Computed values

## trigonal YSc<sub>3</sub>In<sub>2</sub>N<sub>6</sub> (P3m1)
optB86b-vdW results
directionally averaged hole effective mass (harmonic mean): 0.417 mₑ

## trigonal BaCr(PO<sub>4</sub>)<sub>2</sub> (P-3)
r2SCAN+U results
remark: without LO-TO splitting
ω<sub>max</sub>(Γ): 1138 cm⁻¹

## tetragonal SrY<sub>3</sub>Te<sub>4</sub> (I4/mmm)
r2SCAN+rVV10 results
minimum plasma energy ħω_p over all directions: 2.94 eV
max. eigenvalue of the ω<sub>p</sub> tensor: 4.94 eV
Drude plasma frequency for E ∥ a: 4.94 eV
plasma frequency along the b axis: 4.94 eV
intraband plasma frequency for c-axis polarisation: 2.94 eV
RMS Fermi velocity v<sub>F</sub>,rms: 6.92 10⁵ m/s

## tetragonal IrAuSn<sub>4</sub> (P4/mmm)
r2SCAN results
5d orbital population per Ir atom (occupied states): 8.2
iridium 5d band centre (filled states only, Fermi level at zero): -3.03 eV
5d orbital population per Au atom (occupied states): 9.6
gold 5d band centre (filled states only, Fermi level at zero): -5.67 eV
5s orbital population per Sn atom (occupied states): 1.5
tin 5s band centre (filled states only, Fermi level at zero): -7.63 eV

## tetragonal Zr<sub>2</sub>Si<sub>2</sub>TeSe (001) (P4mm), outermost layer Se, subsurface Zr and, on the other side, outermost layer Te, subsurface Zr
r2SCAN results
average surface formation energy: 0.095 J/m²
cleavage energy: 11.8 meV/Å²
mean surface stress (f<sub>xx</sub> + f<sub>yy</sub>)/2 (tension positive): 0.6 N/m

## Ir3BiBa4O12 (C2/m, no. 12)
r2SCAN results
enthalpy of formation: -1.87 eV/atom

## K3V2Cl9 (P63/mmc)
r2SCAN+U+rVV10 results
enthalpy of formation: -1.85 eV/atom

## tetragonal Sc<sub>2</sub>Zn<sub>2</sub>Ga (P4/mbm)
r2SCAN results
CIE L*: 77
color coordinate a*: -1
b* coordinate in CIELAB colour space: -1
C* (CIELAB color): 2

## KAsSe2 (Cc), on the r2SCAN+rVV10 structure
an optimally tuned hybrid with spin-orbit coupling results
calculated smallest direct gap: 3.02 eV

## LiRaVF6 (C2)
r2SCAN+U results
V spin moment magnitude (with SOC): 1.53 μ_B
net spin magnetic moment including spin–orbit interaction: 2.00 μB per formula unit

## Pnma GeSe(001) on P-4m2 Si3Ge(112) [diamond structure (110)]
r2SCAN+rVV10 with HSE06 band edges results
E<sub>v</sub>(GeSe) - E<sub>v</sub>(Si<sub>3</sub>Ge): -0.23 eV
E<sub>c</sub>(GeSe) - E<sub>c</sub>(Si<sub>3</sub>Ge): 0.28 eV

## orthorhombic Ca<sub>2</sub>YAsSe<sub>2</sub> (Immm)
r2SCAN+rVV10 results
calculated smallest direct gap: 0.91 eV

## Cs2ZnCdAs2 (P-4m2)
r2SCAN results
calculated electronic band gap: 0.22 eV

## WRuIr2 (P4/mmm)
vdW-DF-cx results
enthalpy of formation: -0.27 eV/atom

## monoclinic BaMgZnGa<sub>2</sub> (C2)
PBEsol results
volume: 23.0 Å^3/atom

## orthorhombic Fr<sub>2</sub>FeS<sub>2</sub> (Ibam)
r2SCAN+rVV10 results
E<sub>hull</sub>: 24 meV atom⁻¹
density: 5.78 g/cm3
ΔE<sub>f</sub> with SOC: -1.067 eV/atom